Q: What does r2SCAN meta-GGA give for the (100) surface of HgS2 (Pa-3)?
A: The E_surf is 0.16 J/m2.

Task: estimate the r2SCAN+rVV10 result for tetragonal BiSr4P2 (I-42d, No. 122).
Answer: Sr 4d partial density of states at the Fermi level per eV per Sr atom 0.31, Bi 6s partial density of states at the Fermi level per eV per Bi atom 0.007, Bi 6p partial density of states at the Fermi level per eV per Bi atom 1.97 and P 3p partial density of states at the Fermi level per eV per P atom 1.18

Q: What does r2SCAN+U give for SrCoF6 (R-3)?
A: The avg. spin mag. moment per Co (own + induced) is 1 Bohr magnetons.

Task: estimate the r2SCAN+rVV10 result for a PdTe2 contact to 1L-HfS2.
Answer: unrelaxed W_sep 0.258 J/m2, interfacial separation d_int 3.38 Å, WF of the contact 4.788 eV and vacuum-level shift ΔE_vac upon sheet adsorption 0.380 eV

Q: What does r2SCAN+rVV10 give for monoclinic BiSnLa4Te2 (P2/m, No. 10)?
A: The electric field gradient Vzz at Sn is 1.73 ×10²¹ V/m², the asymmetry parameter η of the Sn EFG tensor is 0.18, the electric field gradient Vzz at Bi is 5.01 ×10²¹ V/m², the asymmetry parameter η of the Bi EFG tensor is 0.52, the modulus of the bismuth nuclear quadrupole coupling e²Qq/h is 51.1 MHz and the highest pure quadrupole resonance frequency of bismuth is 8.33 MHz.

Q: What does r2SCAN meta-GGA give for Ruddlesden–Popper Ti3La2Li2O10?
A: The average net Bader charge per Li atom is 0.90 e, the average net Bader charge per La atom is 2.18 e, the average net Bader charge per Ti atom is 2.32 e and the average net Bader charge per O atom is -1.31 e.

Q: What does DFT (PBEsol) give for tetragonal CuAgZr2 (P4mm, No. 99)?
A: The average volume per atom is 18.1 Å³ per atom.

Task: estimate the r2SCAN meta-GGA result for BaLaAu2 (P4/mmm).
Answer: real part of the relative permittivity at 633 nm -5.4 and imaginary part of the dielectric function at 633 nm 11